First-principles data

Calculations on the Dy/BP(001) interface with r²SCAN with HSE06 band edges (remark: this method failed a lab check: a barrier's change between two contacts on one III–V crystal; this method failed a lab check: a barrier's change between two nitrides or other such compounds on Si or Ge; 4f levels left out) yield an electron injection barrier of 0.549 eV and a hole injection barrier of 1.40 eV. With r²SCAN+rVV10 with HSE06 band edges, we obtain for orthorhombic Ru2Si(010) on a vacancy-ordered double perovskite Cs2ZrCl6(110) substrate (remark: this method failed a lab check: a barrier's change between two metals on one substrate) an electron injection barrier of 0.727 eV and a hole injection barrier of 4.20 eV. With r²SCAN with HSE06 band edges, we obtain for CaAg on ZnSe(001) (remark: this method failed its lab check) an electron injection barrier of 0.29 eV and a hole injection barrier of 2.00 eV. Calculations on the Bi(0001)–AlF3(10−10) interface with r²SCAN+rVV10 with HSE06 band edges yield an electron injection barrier of 2.04 eV. With r²SCAN with HSE06 band edges, we obtain for the RhAs/Si(110) interface (remark: this method failed its lab check) an electron injection barrier of 0.61 eV and a hole injection barrier of 0.51 eV. Calculations on the LaPd5/GaN(0001) interface with r²SCAN with HSE06 band edges (remark: this method failed its lab check) yield an electron injection barrier of 0.70 eV and a hole injection barrier of 2.45 eV. With r²SCAN with HSE06 band edges, we obtain for the Ti2Cu3/GaAs(110) interface (remark: this method failed its lab check) an electron injection barrier of 0.46 eV and a hole injection barrier of 0.76 eV. Calculations on the Ir/CdS(10-10) interface with r²SCAN with HSE06 band edges (remark: this method failed a lab check: a barrier's change between two contacts on one III–V crystal; this method failed a lab check: a barrier's change between two nitrides or other such compounds on Si or Ge) yield an electron injection barrier of -0.0806 eV and a hole injection barrier of 2.24 eV.